Computed values

| compound | symmetry | method | result |
|---|---|---|---|
| trigonal YPdTeO₆ | P3̄1c, No. 163 | DFT (r2SCAN) | energy above the ground-state hull 16 meV/atom; crystal binding energy relative to isolated atoms 4.79 eV per atom; crystallographic density Dx 6.03 g/cm3; energy of formation including the spin-orbit interaction -1.720 eV per atom |
| Li2C6H4O8S2·2H2O | P-1 | r2SCAN+rVV10 | energy above the ground-state hull 126 meV/atom; crystal binding energy relative to isolated atoms 4.67 eV per atom; crystallographic density Dx 1.97 g/cm3 |
| Sr2ScRuO6 | Fm-3m | DFT (r2SCAN) | energy above the ground-state hull 8 meV/atom; crystal binding energy relative to isolated atoms 5.86 eV per atom; crystallographic density Dx 5.45 g/cm3 |
| SrPbI4 | P2/m | r2SCAN+rVV10 | energy above the ground-state hull 7 meV/atom; crystal binding energy relative to isolated atoms 3.14 eV per atom; crystallographic density Dx 5.07 g/cm3; energy of formation including the spin-orbit interaction -1.277 eV per atom |
| orthorhombic Li₂AgGeF₈ | Cmmm, No. 65 | DFT (r2SCAN) | energy above the ground-state hull 44 meV/atom; crystal binding energy relative to isolated atoms 3.93 eV per atom; crystallographic density Dx 4.20 g/cm3 |
| trigonal K₃CaNp₂O₉ | P3m1, No. 156 | r2SCAN+U | energy above the ground-state hull 59 meV/atom; crystallographic density Dx 5.50 g/cm3 |
| K4HgAs2 | R-3m | r2SCAN+rVV10 | energy above the ground-state hull 0.0 meV/atom; crystal binding energy relative to isolated atoms 2.06 eV per atom; crystallographic density Dx 3.23 g/cm3; energy of formation including the spin-orbit interaction -0.561 eV per atom |
| CsLaIn2Cl6 | R3 | r2SCAN+rVV10 | energy above the ground-state hull 109 meV/atom; crystal binding energy relative to isolated atoms 3.76 eV per atom; crystallographic density Dx 3.47 g/cm3 |
| triclinic C₈H₈N₂O₃ | P1̄, No. 2 | r2SCAN+rVV10 | energy above the ground-state hull 156 meV/atom; crystal binding energy relative to isolated atoms 5.07 eV per atom; crystallographic density Dx 1.57 g/cm3 |
| SrV2O(PO4)2 | Pnma | r2SCAN+U | energy above the ground-state hull 0.0 meV/atom; crystallographic density Dx 3.73 g/cm3 |
| PdS2O5 | Cmcm | r2SCAN+rVV10 | energy above the ground-state hull 93 meV/atom; crystal binding energy relative to isolated atoms 4.08 eV per atom; crystallographic density Dx 3.67 g/cm3 |
| orthorhombic Ce₄NS₃Cl₃ | Cmc2₁, No. 36 | DFT (r2SCAN) | energy above the ground-state hull 0.0 meV/atom; crystal binding energy relative to isolated atoms 5.51 eV per atom; crystallographic density Dx 4.89 g/cm3 |
| monoclinic Na(N₂H₄)₂(BH₄) | Cc, No. 9 | DFT (r2SCAN) | energy above the ground-state hull 227 meV/atom; crystal binding energy relative to isolated atoms 3.22 eV per atom; crystallographic density Dx 1.13 g/cm3 |
| Ag2CrF8 | P-1 | DFT (r2SCAN) | energy above the ground-state hull 55 meV/atom; crystal binding energy relative to isolated atoms 3.40 eV per atom; crystallographic density Dx 4.99 g/cm3 |
| monoclinic BaHgMnCl₄ | P2₁/m, No. 11 | r2SCAN+U+rVV10 | energy above the ground-state hull 145 meV/atom; crystallographic density Dx 4.27 g/cm3; energy of formation including the spin-orbit interaction -1.810 eV per atom |
| K2Cr2UTe6 | C2/m | r2SCAN+rVV10 | energy above the ground-state hull 32 meV/atom; crystal binding energy relative to isolated atoms 3.61 eV per atom; crystallographic density Dx 5.39 g/cm3; energy of formation including the spin-orbit interaction -0.842 eV per atom |
| rhombohedral InGeSe | R3̄m, No. 166 | r2SCAN+rVV10 | energy above the ground-state hull 6 meV/atom; crystal binding energy relative to isolated atoms 3.57 eV per atom; crystallographic density Dx 5.41 g/cm3 |
| cubic CoRh₅S₈ | F4̄3m, No. 216 | DFT (r2SCAN) | energy above the ground-state hull 48 meV/atom; crystal binding energy relative to isolated atoms 4.54 eV per atom; crystallographic density Dx 5.80 g/cm3 |
| monoclinic Rb₂FePu₃O₁₂ | C2/m, No. 12 | DFT (r2SCAN) | energy above the ground-state hull 79 meV/atom; crystal binding energy relative to isolated atoms 5.14 eV per atom; crystallographic density Dx 6.24 g/cm3; energy of formation including the spin-orbit interaction -2.449 eV per atom |
| orthorhombic MnF₅ | Pbcm, No. 57 | r2SCAN+U+rVV10 | energy above the ground-state hull 58 meV/atom; crystallographic density Dx 3.32 g/cm3 |
| tetragonal Rb₂MnI₅ | I4mm, No. 107 | r2SCAN+U+rVV10 | energy above the ground-state hull 76 meV/atom; crystallographic density Dx 4.09 g/cm3; energy of formation including the spin-orbit interaction -1.105 eV per atom |
| monoclinic MgCdTe₂ | Pm, No. 6 | r2SCAN+rVV10 | energy above the ground-state hull 71 meV/atom; crystal binding energy relative to isolated atoms 2.74 eV per atom; crystallographic density Dx 4.76 g/cm3; energy of formation including the spin-orbit interaction -0.694 eV per atom |
| NiRhPd6 | P4/mmm | DFT (r2SCAN) | energy above the ground-state hull 56 meV/atom; crystal binding energy relative to isolated atoms 4.29 eV per atom; crystallographic density Dx 11.53 g/cm3 |
| Rb2Na3Br5 | C2/m | r2SCAN+rVV10 | energy above the ground-state hull 24 meV/atom; crystal binding energy relative to isolated atoms 3.10 eV per atom; crystallographic density Dx 3.35 g/cm3 |